Li2MgZnF6 (R3) was studied in r2SCAN, where its electron density-of-states effective mass equals 0.62 m_e, its electron effective density of states (Nc) at 300 K equals 1.2e+19 cm^-3, its energy of the next conduction band above the lowest one equals 4.85 eV, its m_h* equals 16 m_e, its hole density-of-states effective mass equals 20 m_e and its effective density of states in the valence band at 300 K equals 2.2e+21 cm^-3.
Rb3CrCl7 (P4/mbm, No. 127) was studied in r2SCAN, where its average chromium spin moment with its induced spin polarisation included equals 2.01 μB.